Calculated properties

Within r2SCAN meta-GGA, MgO₂Zn (R3̄m) is found to have a magnitude of e²qQ/h at the Zn site of 68.1 MHz, a position of the highest-frequency peak in the zinc NQR spectrum of 20.4 MHz, a zz component of the O electric-field-gradient tensor in its principal axis system of 7.93 ×10²¹ V/m², an electric field gradient asymmetry η at the oxygen nucleus of 0.00, a magnitude of e²qQ/h at the O site of 4.91 MHz and a position of the highest-frequency peak in the oxygen NQR spectrum of 1.47 MHz.
Within r2SCAN meta-GGA, AsLaORh (P4/nmm) is found to have a magnitude of e²qQ/h at the O site of 0.531 MHz and a position of the highest-frequency peak in the oxygen NQR spectrum of 0.159 MHz.
Within r2SCAN meta-GGA, HfRu₂Sc (P4/mmm) is found to have a magnitude of e²qQ/h at the Hf site of 231 MHz, a position of the highest-frequency peak in the hafnium NQR spectrum of 49.6 MHz, a zz component of the Ru electric-field-gradient tensor in its principal axis system of 0.66 ×10²¹ V/m², an electric field gradient asymmetry η at the ruthenium nucleus of 0.55, a magnitude of e²qQ/h at the Ru site of 7.33 MHz and a position of the highest-frequency peak in the ruthenium NQR spectrum of 2.09 MHz.
K₂Rb₂Sb₂Zn (R3̄m) was studied in r2SCAN+rVV10, where its magnitude of e²qQ/h at the K site equals 0.484 MHz, its position of the highest-frequency peak in the potassium NQR spectrum equals 0.242 MHz, its zz component of the Zn electric-field-gradient tensor in its principal axis system equals -14.3 ×10²¹ V/m², its electric field gradient asymmetry η at the zinc nucleus equals 0.00, its magnitude of e²qQ/h at the Zn site equals 42.2 MHz and its position of the highest-frequency peak in the zinc NQR spectrum equals 12.7 MHz.
Hf4GeAs (P4/mcc) was studied in r2SCAN meta-GGA, where its magnitude of e²qQ/h at the Ge site equals 59.4 MHz, its position of the highest-frequency peak in the germanium NQR spectrum equals 9.90 MHz, its zz component of the As electric-field-gradient tensor in its principal axis system equals 16.3 ×10²¹ V/m², its electric field gradient asymmetry η at the arsenic nucleus equals 0.00, its magnitude of e²qQ/h at the As site equals 122 MHz and its position of the highest-frequency peak in the arsenic NQR spectrum equals 61.1 MHz.
Within r2SCAN meta-GGA, Ca2In5Bi (Pbam) is found to have a magnitude of e²qQ/h at the Bi site of 630 MHz and a position of the highest-frequency peak in the bismuth NQR spectrum of 104 MHz.
Within r2SCAN meta-GGA, AlAuPdZr (P6₃mc) is found to have a magnitude of e²qQ/h at the Pd site of 8.57 MHz, a position of the highest-frequency peak in the palladium NQR spectrum of 2.57 MHz, a zz component of the Al electric-field-gradient tensor in its principal axis system of 4.05 ×10²¹ V/m², an electric field gradient asymmetry η at the aluminum nucleus of 0.00, a magnitude of e²qQ/h at the Al site of 14.3 MHz and a position of the highest-frequency peak in the aluminum NQR spectrum of 4.30 MHz.
Ni₂SbZr (P6₃/mmc) was studied in r2SCAN meta-GGA, where its magnitude of e²qQ/h at the Zr site equals 8.71 MHz, its position of the highest-frequency peak in the zirconium NQR spectrum equals 2.61 MHz, its zz component of the Sb electric-field-gradient tensor in its principal axis system equals 1.87 ×10²¹ V/m², its electric field gradient asymmetry η at the antimony nucleus equals 0.00, its magnitude of e²qQ/h at the Sb site equals 24.5 MHz and its position of the highest-frequency peak in the antimony NQR spectrum equals 7.35 MHz.
Within r2SCAN meta-GGA, MgPdRuSc (P4mm) is found to have a magnitude of e²qQ/h at the Mg site of 0.918 MHz, a position of the highest-frequency peak in the magnesium NQR spectrum of 0.276 MHz, a zz component of the Ru electric-field-gradient tensor in its principal axis system of 4.75 ×10²¹ V/m², an electric field gradient asymmetry η at the ruthenium nucleus of 0.00, a magnitude of e²qQ/h at the Ru site of 52.8 MHz and a position of the highest-frequency peak in the ruthenium NQR spectrum of 15.8 MHz.
Ni₂Y₅Zn (I4/mcm) was studied in r2SCAN meta-GGA, where its magnitude of e²qQ/h at the Zn site equals 0.827 MHz and its position of the highest-frequency peak in the zinc NQR spectrum equals 0.248 MHz.
Within r2SCAN meta-GGA, BLaNPt (P4/nmm) is found to have a magnitude of e²qQ/h at the B site of 1.66 MHz, a position of the highest-frequency peak in the boron NQR spectrum of 0.831 MHz, a zz component of the N electric-field-gradient tensor in its principal axis system of -1.48 ×10²¹ V/m², an electric field gradient asymmetry η at the nitrogen nucleus of 0.00, a magnitude of e²qQ/h at the N site of 0.729 MHz and a position of the highest-frequency peak in the nitrogen NQR spectrum of 0.547 MHz.
Within r2SCAN+rVV10, Ba₃LaS₆Y (R3̄c) is found to have a magnitude of e²qQ/h at the La site of 83.2 MHz, a position of the highest-frequency peak in the lanthanum NQR spectrum of 17.8 MHz, a zz component of the Y electric-field-gradient tensor in its principal axis system of -2.59 ×10²¹ V/m², an electric field gradient asymmetry η at the yttrium nucleus of 0.00, a zz component of the S electric-field-gradient tensor in its principal axis system of -1.35 ×10²¹ V/m² and an electric field gradient asymmetry η at the sulfur nucleus of 0.71.